Computed values

Calculations on La2MgSiO6 in I4/m, tetragonal with r2SCAN meta-GGA yield a unit-cell volume (20 atoms) of 220.5 Å³ and a volume per atom of 11.02 Å³.
Calculations on Na4BeBr6 in Cc with r²SCAN+rVV10 yield a unit-cell volume (44 atoms) of 1278 Å³ and a volume per atom of 29.04 Å³.